Simulation summary

tetragonal Cl4K2Pd (P4/mmm) by a calculation of effective masses (r2SCAN on HSE06's structure, without spin-orbit coupling) -> max(m_DOS,e, m_DOS,h) from r2SCAN 9.23 m_e